Mg30NiVO32 (P4/mmm); HSE06; largest absolute integrated magnetization in any V atomic sphere: 2.23 μB; largest absolute integrated magnetization in any Ni atomic sphere: 1.71 μB
Cs2PaBr5F (I4mm); HSE06; largest absolute integrated magnetization in any Pa atomic sphere: 0.76 μB
Sr3NiRu2O9 (P-3m1); HSE06; largest absolute integrated magnetization in any Ni atomic sphere: 1.73 μB; largest absolute integrated magnetization in any Ru atomic sphere: 1.57 μB; largest absolute integrated magnetization in any O atomic sphere: 0.18 μB
CuS2O5 (C2/c); HSE06; largest absolute integrated magnetization in any Cu atomic sphere: 0.72 μB
Sr2MnScO6 (Fm-3m); HSE06; largest absolute integrated magnetization in any Mn atomic sphere: 2.51 μB; largest absolute integrated magnetization in any O atomic sphere: 0.19 μB
PaOAt2 (R3m); HSE06; largest absolute integrated magnetization in any Pa atomic sphere: 0.67 μB